Computed values

Calculations on La2CrPd3As4 (P-4m2, tetragonal) with r²SCAN+SOC yield a magnetic anisotropy constant of -0.28 MJ/m³, a magnetic anisotropy energy of -0.34 meV per magnetic atom and a spin magnetisation of 0.23 T.

With r²SCAN+SOC, we obtain for Fe2Pd6Ag (C2/m, monoclinic) a magnetic anisotropy constant of 0.34 MJ/m³, a magnetic anisotropy energy of 0.14 meV per magnetic atom, a magnetic anisotropy field of 1.2 T, a magnetic hardness parameter of 0.92, a bound on the energy product of 101 kJ/m³ and a spin magnetisation of 0.71 T.

Calculations on Nb6Cr5Mn (Immm, orthorhombic) with r²SCAN+SOC yield a magnetic anisotropy constant of 0.036 MJ/m³, a magnetic anisotropy energy of 0.0066 meV per magnetic atom and a spin magnetisation of 0.24 T.

With r²SCAN+SOC, we obtain for Zr3Cr2Mn7 (R-3m, rhombohedral) a magnetic anisotropy constant of -1.92 MJ/m³, a magnetic anisotropy energy of -0.26 meV per magnetic atom and a spin magnetisation of 0.40 T.

Calculations on La6FeGe2 (P-62m, hexagonal) with r²SCAN+SOC yield a magnetic anisotropy constant of 0.19 MJ/m³ and a magnetic anisotropy energy of 0.31 meV per magnetic atom.

Calculations on AuVS2 (P63/mmc, hexagonal) with r²SCAN+SOC yield a magnetic anisotropy constant of 0.038 MJ/m³ and a magnetic anisotropy energy of 0.016 meV per magnetic atom.

With r²SCAN+SOC, we obtain for Cr3IrN (Pm-3m, cubic) a magnetic anisotropy constant of 3.76 MJ/m³, a magnetic anisotropy energy of 0.46 meV per magnetic atom, a magnetic anisotropy field of 30 T, a magnetic hardness parameter of 6.99, a bound on the energy product of 19 kJ/m³ and a spin magnetisation of 0.31 T.

Calculations on FePt4ZnGa2 (P4/mmm, tetragonal) with r²SCAN+SOC yield a magnetic anisotropy constant of 4.81 MJ/m³ and a magnetic anisotropy energy of 3.5 meV per magnetic atom.

With r²SCAN+SOC, we obtain for In2V2O7 (Cm, monoclinic) a magnetic anisotropy constant of 0.0030 MJ/m³, a magnetic anisotropy energy of 0.0014 meV per magnetic atom and a spin magnetisation of 0.16 T.

Calculations on Ca3CoIn3Sn2 (P-62m, hexagonal) with r²SCAN+SOC yield a magnetic anisotropy constant of -0.31 MJ/m³ and a magnetic anisotropy energy of -0.43 meV per magnetic atom.

With r²SCAN+SOC, we obtain for Y2Co3Ga (P63/mmc, hexagonal) a magnetic anisotropy constant of -0.35 MJ/m³, a magnetic anisotropy energy of -0.072 meV per magnetic atom and a spin magnetisation of 0.46 T.

With r²SCAN+SOC, we obtain for Fr2FeTe2 (Ibam, orthorhombic) a magnetic anisotropy constant of 0.38 MJ/m³ and a magnetic anisotropy energy of 0.51 meV per magnetic atom.